Simulation summary

| formula | space group | method | result |
|---|---|---|---|
| Pd8Zn2Se | P4/mmm, No. 123 | r2SCAN | principal EFG component Vzz at the Zn site -0.08 ×10²¹ V/m²; ηQ(Zn) 0.00; Zn NQCC (absolute value) 0.229 MHz; highest-frequency Zn NQR line 0.069 MHz; principal EFG component Vzz at the Se site -1.21 ×10²¹ V/m²; ηQ(Se) 0.00 |
| ordered Sr0.5Ca0.5Sb2 | Pm, No. 6 | r2SCAN+rVV10 | principal EFG component Vzz at the Sr site 2.13 ×10²¹ V/m²; ηQ(Sr) 0.10; Sr NQCC (absolute value) 15.7 MHz; highest-frequency Sr NQR line 2.62 MHz; principal EFG component Vzz at the Ca site 0.97 ×10²¹ V/m²; ηQ(Ca) 0.23 |
| Mg2Ag4Sn | Immm, No. 71 | r2SCAN | principal EFG component Vzz at the Mg site 0.36 ×10²¹ V/m²; ηQ(Mg) 0.67; Mg NQCC (absolute value) 1.75 MHz; highest-frequency Mg NQR line 0.488 MHz; principal EFG component Vzz at the Sn site 17.0 ×10²¹ V/m²; ηQ(Sn) 0.51 |
| rutile VO2 | P42/mnm | r2SCAN+U | principal EFG component Vzz at the V site 4.30 ×10²¹ V/m²; ηQ(V) 0.28; V NQCC (absolute value) 5.40 MHz; highest-frequency V NQR line 1.15 MHz; principal EFG component Vzz at the O site -2.57 ×10²¹ V/m²; ηQ(O) 0.30 |
| Sc5Hf3N8 | R-3m, No. 166 | r2SCAN | principal EFG component Vzz at the Hf site 1.92 ×10²¹ V/m²; ηQ(Hf) 0.00; Hf NQCC (absolute value) 157 MHz; highest-frequency Hf NQR line 33.5 MHz |
| ScZrCS | P6_3mc, No. 186 | r2SCAN | principal EFG component Vzz at the Sc site 0.20 ×10²¹ V/m²; ηQ(Sc) 0.00; Sc NQCC (absolute value) 1.05 MHz; highest-frequency Sc NQR line 0.224 MHz; principal EFG component Vzz at the Zr site 0.06 ×10²¹ V/m²; ηQ(Zr) 0.00 |
| Cs2SiH4F2 | C2/m, No. 12 | r2SCAN | principal EFG component Vzz at the Cs site -4.50 ×10²¹ V/m²; ηQ(Cs) 0.68; Cs NQCC (absolute value) 0.373 MHz; highest-frequency Cs NQR line 0.076 MHz; principal EFG component Vzz at the Si site 7.81 ×10²¹ V/m²; ηQ(Si) 0.01 |
| KAl(SO4)2 | C2/m, No. 12 | r2SCAN | principal EFG component Vzz at the K site -1.49 ×10²¹ V/m²; ηQ(K) 0.21; K NQCC (absolute value) 2.17 MHz; highest-frequency K NQR line 1.09 MHz; principal EFG component Vzz at the Al site 0.48 ×10²¹ V/m²; ηQ(Al) 0.60 |
| gillespite I (BaFeSi4O10) | - | r2SCAN+U | principal EFG component Vzz at the Si site -3.01 ×10²¹ V/m²; ηQ(Si) 0.23 |
| ZnInAlTe2Se2 | P1 | r2SCAN+rVV10 | principal EFG component Vzz at the Zn site 0.76 ×10²¹ V/m²; ηQ(Zn) 0.12; Zn NQCC (absolute value) 2.24 MHz; highest-frequency Zn NQR line 0.669 MHz; principal EFG component Vzz at the In site -1.68 ×10²¹ V/m²; ηQ(In) 0.38 |
| La2RhGe6 | P-3m1 | r2SCAN | principal EFG component Vzz at the Ge site -7.80 ×10²¹ V/m²; ηQ(Ge) 0.73; Ge NQCC (absolute value) 37.0 MHz; highest-frequency Ge NQR line 5.89 MHz |
| La6Ni6P17 | I-43m, No. 217 | r2SCAN | principal EFG component Vzz at the La site 1.00 ×10²¹ V/m²; ηQ(La) 0.31; La NQCC (absolute value) 4.97 MHz; highest-frequency La NQR line 1.06 MHz; principal EFG component Vzz at the Ni site -3.62 ×10²¹ V/m²; ηQ(Ni) 0.00 |
| AuAsTe | P-1, No. 2 | r2SCAN+rVV10 | principal EFG component Vzz at the As site -15.8 ×10²¹ V/m²; ηQ(As) 0.41; As NQCC (absolute value) 119 MHz; highest-frequency As NQR line 61.1 MHz; principal EFG component Vzz at the Te site 31.1 ×10²¹ V/m²; ηQ(Te) 0.24 |
| SrThP2S8 | P4_2/mbc, No. 135 | r2SCAN+rVV10 | principal EFG component Vzz at the Sr site -1.40 ×10²¹ V/m²; ηQ(Sr) 0.78; Sr NQCC (absolute value) 10.3 MHz; highest-frequency Sr NQR line 1.63 MHz; principal EFG component Vzz at the Th site 10.3 ×10²¹ V/m²; ηQ(Th) 0.00 |
| NASICON-type RbTi2(PO4)3 | - | r2SCAN | principal EFG component Vzz at the Rb site -7.91 ×10²¹ V/m²; ηQ(Rb) 0.00; Rb NQCC (absolute value) 25.5 MHz; highest-frequency Rb NQR line 12.8 MHz; principal EFG component Vzz at the Ti site -0.78 ×10²¹ V/m²; ηQ(Ti) 0.00 |
| ZrI2Br | Cmcm, No. 63 | r2SCAN+rVV10 | principal EFG component Vzz at the Zr site -11.4 ×10²¹ V/m²; ηQ(Zr) 0.11; Zr NQCC (absolute value) 48.6 MHz; highest-frequency Zr NQR line 14.5 MHz; principal EFG component Vzz at the I site -16.9 ×10²¹ V/m²; ηQ(I) 0.92 |
| Na2Mg2US6 | C2/m, No. 12 | r2SCAN | principal EFG component Vzz at the Na site -0.39 ×10²¹ V/m²; ηQ(Na) 0.14; Na NQCC (absolute value) 0.985 MHz; highest-frequency Na NQR line 0.494 MHz; principal EFG component Vzz at the Mg site 0.24 ×10²¹ V/m²; ηQ(Mg) 0.29 |
| TiCoPd | C2/m, No. 12 | r2SCAN | principal EFG component Vzz at the Ti site -0.86 ×10²¹ V/m²; ηQ(Ti) 0.17; Ti NQCC (absolute value) 5.14 MHz; highest-frequency Ti NQR line 1.10 MHz; principal EFG component Vzz at the Co site 2.37 ×10²¹ V/m²; ηQ(Co) 0.43 |
| ScVGe | I4/mmm | r2SCAN | principal EFG component Vzz at the Sc site -1.15 ×10²¹ V/m²; ηQ(Sc) 0.00; Sc NQCC (absolute value) 6.11 MHz; highest-frequency Sc NQR line 1.31 MHz; principal EFG component Vzz at the V site 0.40 ×10²¹ V/m²; ηQ(V) 0.03 |
| Ca2Au3Ga2 | C2/m, No. 12 | r2SCAN | principal EFG component Vzz at the Ca site 1.00 ×10²¹ V/m²; ηQ(Ca) 0.65; Ca NQCC (absolute value) 0.985 MHz; highest-frequency Ca NQR line 0.202 MHz; principal EFG component Vzz at the Ga site 1.97 ×10²¹ V/m²; ηQ(Ga) 0.27 |
| BaZnNiF7 | P21/c | r2SCAN+U | principal EFG component Vzz at the Ba site -6.33 ×10²¹ V/m²; ηQ(Ba) 0.63; Ba NQCC (absolute value) 36.1 MHz; highest-frequency Ba NQR line 19.2 MHz; principal EFG component Vzz at the Zn site 3.19 ×10²¹ V/m²; ηQ(Zn) 0.50 |
| Rb4RuO4 | C2/m, No. 12 | r2SCAN | principal EFG component Vzz at the Ru site 1.26 ×10²¹ V/m²; ηQ(Ru) 0.46; Ru NQCC (absolute value) 14.0 MHz; highest-frequency Ru NQR line 4.03 MHz; principal EFG component Vzz at the O site -2.11 ×10²¹ V/m²; ηQ(O) 0.08 |
| MnCl2·2H2O | C2/m, No. 12 | r2SCAN+U+rVV10 | principal EFG component Vzz at the Mn site -3.87 ×10²¹ V/m²; ηQ(Mn) 0.20; Mn NQCC (absolute value) 30.9 MHz; highest-frequency Mn NQR line 9.20 MHz; principal EFG component Vzz at the O site -15.8 ×10²¹ V/m²; ηQ(O) 0.62 |
| Ni2PtCu | I4/mmm | r2SCAN | principal EFG component Vzz at the Ni site -0.53 ×10²¹ V/m²; ηQ(Ni) 0.00; Ni NQCC (absolute value) 2.08 MHz; highest-frequency Ni NQR line 1.04 MHz; principal EFG component Vzz at the Cu site 2.78 ×10²¹ V/m²; ηQ(Cu) 0.00 |
| NaPbClF2 | Cmcm | r2SCAN | principal EFG component Vzz at the Cl site -1.13 ×10²¹ V/m²; ηQ(Cl) 0.09; Cl NQCC (absolute value) 2.23 MHz; highest-frequency Cl NQR line 1.12 MHz; principal EFG component Vzz at the F site 3.78 ×10²¹ V/m²; ηQ(F) 0.72 |
| Na3Ba2SrBiSb2 | Amm2 | r2SCAN+rVV10 | principal EFG component Vzz at the Sb site 3.30 ×10²¹ V/m²; ηQ(Sb) 0.99; Sb NQCC (absolute value) 43.3 MHz; highest-frequency Sb NQR line 11.5 MHz |
| ScPt2Zn | I4/mmm | r2SCAN | principal EFG component Vzz at the Sc site -1.49 ×10²¹ V/m²; ηQ(Sc) 0.00; Sc NQCC (absolute value) 7.93 MHz; highest-frequency Sc NQR line 1.70 MHz; principal EFG component Vzz at the Zn site -1.81 ×10²¹ V/m²; ηQ(Zn) 0.00 |
| Rb2WF7 | C2/c, No. 15 | r2SCAN+U | principal EFG component Vzz at the Rb site -4.79 ×10²¹ V/m²; ηQ(Rb) 0.99; Rb NQCC (absolute value) 15.5 MHz; highest-frequency Rb NQR line 8.90 MHz; principal EFG component Vzz at the W site 22.9 ×10²¹ V/m²; ηQ(W) 0.49 |
| KNbI6 | F-43m, No. 216 | r2SCAN+rVV10 | principal EFG component Vzz at the K site 0.00 ×10²¹ V/m²; principal EFG component Vzz at the Nb site 0.00 ×10²¹ V/m²; principal EFG component Vzz at the I site 28.9 ×10²¹ V/m²; ηQ(I) 0.28; I NQCC (absolute value) 481 MHz; highest-frequency I NQR line 142 MHz |
| HfTiNb | C2/m, No. 12 | r2SCAN | principal EFG component Vzz at the Hf site -10.6 ×10²¹ V/m²; ηQ(Hf) 0.78; Hf NQCC (absolute value) 860 MHz; highest-frequency Hf NQR line 172 MHz; principal EFG component Vzz at the Ti site 2.91 ×10²¹ V/m²; ηQ(Ti) 0.43 |
| SrMg5Br12 | C2/m, No. 12 | r2SCAN+rVV10 | principal EFG component Vzz at the Sr site 1.91 ×10²¹ V/m²; ηQ(Sr) 0.01; Sr NQCC (absolute value) 14.1 MHz; highest-frequency Sr NQR line 2.35 MHz |
| Ag2CuHF6 | Pmn2_1, No. 31 | r2SCAN+U | principal EFG component Vzz at the Ag site 10.2 ×10²¹ V/m²; ηQ(Ag) 0.73; principal EFG component Vzz at the Cu site -14.7 ×10²¹ V/m²; ηQ(Cu) 0.04; Cu NQCC (absolute value) 78.4 MHz; highest-frequency Cu NQR line 39.2 MHz |